Ta3Si (I-4, no. 82) by r2SCAN → volume of the unit cell (32 atoms) 538.2 Å³
CoCu2 (I4/mmm, no. 139) by PBEsol → volume of the unit cell 66.23 Å³, number of atoms in the cell 6
InMoIr2 (P4/mmm, no. 123) by HSE06 → volume of the unit cell 62.11 Å³, number of atoms in the cell 4
TiIr2 (Fd-3m, no. 227) by PBEsol → volume of the unit cell 372.7 Å³, number of atoms in the cell 24
pyrite-type NiS2 (Pa-3) by vdW-DF3-opt2 → volume of the unit cell (Z = 4) 174.7 Å³
Na3LuF6 (R3, no. 146) by r2SCAN+rVV10 → volume of the unit cell (hexagonal axes) 416.1 Å³, number of formula units Z 3, volume per atom 13.87 Å³
GeS2Br6F6 (R-3m, no. 166) by r2SCAN+D4 → volume of the unit cell (hexagonal axes, Z = 3) 1106 Å³, volume per atom 24.57 Å³
B5PBi2Sb2 (I-4m2, no. 119) by r2SCAN → volume of the unit cell (20 atoms) 352.9 Å³
rocksalt YAs by r2SCAN → volume of the unit cell (8 atoms) 197.7 Å³
InSb (P4/mmm, no. 123) by SCAN → volume of the unit cell 56.70 Å³, number of atoms in the cell 2
ZrN (P63/mmc, no. 194) by r2SCAN → volume of the unit cell (4 atoms) 48.29 Å³
HfZrO4 (P-4m2, no. 115) by HSE06 → volume of the unit cell (6 atoms) 66.60 Å³
USb (Pm-3m, no. 221) by r2SCAN → volume of the unit cell 52.92 Å³, number of atoms in the cell 2, volume per atom 26.46 Å³
Ca3SnPb2Te6 (C2/m, no. 12) by PBEsol → volume of the unit cell 769.8 Å³, number of formula units Z 2
Ge2BiSbSe6 (Cm, no. 8) by PET-MAD-S 1.6 (machine-learned potential) → volume of the unit cell (20 atoms) 508.9 Å³
Ba3HfTi2O9 (Pmm2, no. 25) by PET-OMat-S (machine-learned potential) → volume of the unit cell (15 atoms) 209.3 Å³